YMg14Sb (Amm2) | r²SCAN | partial DOS of Y 4d states at EF per eV and Y atom 1.20 | partial DOS of Sb 5s states at EF per eV and Sb atom 0.016 | partial DOS of Sb 5p states at EF per eV and Sb atom 0.20
HgSnZn2Te4 (C2/m) | r²SCAN | mean bond length between the Hg site and its 6 nearest neighbours 3.091 Å
GeIn2Te4 (I-42m) | r2SCAN + SOC (remark: The undoped crystal's own electrons and holes change the coefficient by 10 μV/K or more up to 10¹⁹ per cm³ at 300 K, up to 10²⁰ at 600 K and up to 10²⁰ at 900 K, and the second set's often at heavier doping and lower temperature too. Those values, of which some even have their sign reversed, hang on the gap, and on giving electrons and holes the same relaxation time. r2SCAN usually makes a gap too narrow. HSE06 gives these bands a gap of 0.29 eV) | intrinsic σ/τ along the a axis at 300 K 1.1 ×10¹⁸ per Ω m s | intrinsic σ/τ along the a axis at 600 K 4.9 ×10¹⁸ per Ω m s | intrinsic σ/τ along the a axis at 900 K 10 ×10¹⁸ per Ω m s | intrinsic σ/τ along c at 300 K 0.86 ×10¹⁸ per Ω m s | intrinsic σ/τ along c at 600 K 3.7 ×10¹⁸ per Ω m s | intrinsic σ/τ along c at 900 K 7.4 ×10¹⁸ per Ω m s
cubic HfO2(110)/rhombohedral CaMgC2O6(21-34) interface, fit 2 | r2SCAN+rVV10 | interface separation energy 1.19 J/m² | closest atomic contact across the interface 2.00 Å | interface dipole barrier -0.390 eV
Co5RhZr6 (Cmmm) | r²SCAN | magnetic polarization J 0.34 T | electron spin polarisation at εF 51 %
Bi4O7 (P-1) | r²SCAN (remark: without LO-TO splitting) | maximum zone-center phonon frequency (no LO-TO splitting) 650 cm-1
Tl3BS3 (P21/m) | r²SCAN | principal EFG component Vzz at the B site 2.42 ×10²¹ V/m² | quadrupole asymmetry parameter for boron 0.01 | unsigned quadrupole coupling constant (QCC) of B 2.37 MHz | highest nuclear quadrupole resonance frequency of boron 1.19 MHz
C13H18N2O2S (P-1) | r2SCAN+rVV10 | Bader partial charge averaged over C sites 0.03 e | Bader partial charge averaged over H sites 0.06 e | Bader partial charge averaged over O sites -1.39 e | Bader partial charge averaged over N sites -0.92 e | Bader partial charge averaged over S sites 3.17 e
Ag2InLa (P63/mmc) | r²SCAN | partial DOS of La 5d states at EF per eV and La atom 1.38 | partial DOS of La 4f states at EF per eV and La atom 0.11 | partial DOS of Ag 4d states at EF per eV and Ag atom 0.065 | partial DOS of In 5s states at EF per eV and In atom 0.028 | partial DOS of In 5p states at EF per eV and In atom 0.74
H6Li4Ru (R-3c) | HSE06 | computed Eg^dir 3.86 eV | bandgap calculated with spin–orbit coupling (SOC) 3.78 eV
MoNb3Ta2W6 (Immm), 3 GPa | TASK | DOS near EF (about ±0.4 eV) 0.531 states/eV per atom
As4Mn2TiV (P2/m) | r²SCAN | shortest V–As bond length 2.57 Å | shortest Mn–As bond length 2.58 Å | shortest Ti–As bond length 2.60 Å
Pd3Pt2Rh2 (C2/m) | r²SCAN | magnitude of the Rh spin magnetic moment with spin-orbit coupling 1.13 μ_B | magnitude of the Pd spin magnetic moment with spin-orbit coupling 0.40 μ_B | magnitude of the Pt spin magnetic moment with spin-orbit coupling 0.44 μ_B | total spin moment (SOC included) 4.20 μB per formula unit
P63/mmc Mo2GaC(0001) on Cm B4C(010) | r2SCAN+rVV10 with HSE06 band edges (remark: this method failed a lab check: a barrier's change between two metals on one substrate) | electron Schottky barrier 2.19 eV | hole Schottky barrier 1.59 eV
NbSi2Zr (P21/m) | LDA | DOS near EF (about ±0.2 eV) 0.482 states/eV per atom
BO4V2 (P21/c) | r2SCAN+U | modulus of rigidity 65.4 GPa | Young modulus 174 GPa | transverse contraction ratio 0.33 | theoretical density 4.29 g/cm³ | bulk modulus 165 GPa | A^U 0.94
CoHLiO5S (P21/c) | r2SCAN+U | occupation n_2p per O atom 5.0 | O 2p-band center vs. VBM (occupied states) -4.00 eV
O7P2RbV (P21/c) | r2SCAN+U | density of states effective mass for electrons 5.9 m0 | conduction band effective density of states Nc at 300 K 3.6e+20 cm^-3 | energy distance to the next-lowest conduction band with the same spin orientation 0.00 eV | opposite-spin CB edge relative to the overall CB minimum 1.28 eV | mh 33 m0 | DOS effective mass m*_DOS (holes) 13 m0
AlB2-type HfB2 (P6/mmm), at 600 K | r²SCAN (remark: metallic, and in good metals electrons carry most of the heat; by r2SCAN, their part is 140 W/(m K) at 300 K; the lattice part leaves out scattering by electrons, so may be too high) | lattice heat conductivity 39 W/m-K | isotope-pure lattice thermal conductivity (LTC) 45 W/m-K | phonon thermal conductivity for a grain size of 100 nm 22 W/m-K | lattice thermal diffusivity αL 11 mm²/s | isochoric heat capacity Cv 3.68 MJ/(m³ K) | anharmonic phonon line width in % of frequency (heat-capacity-weighted average) 0.69
Ba5OS4 (I4) | r2SCAN+rVV10 | distance to the convex hull 62 meV/atom | E_coh per atom 5.09 eV per atom | theoretical density 4.53 g/cm³
BaCaPdSr2 (P4/mmm) | r²SCAN | worst-axis resistivity scaling figure of merit ρ0 × λ 32.0 ×10⁻¹⁶ Ω m² | spin polarisation of the current -36 %
L12 Al3V | r²SCAN | bulk elastic modulus 103 GPa
MgS2Se2Zn3 (R3m) | mBJ | computed widest band gap in the vicinity of the Fermi level 2.973 eV | computed energy gap between occupied and unoccupied states 2.973 eV
Hf2Rh2Sc (Cmcm) | r²SCAN | reflectivity (450 nm) 42 % | reflectivity (550 nm) 48 % | reflectivity (633 nm) 54 % | reflectivity (650 nm) 55 %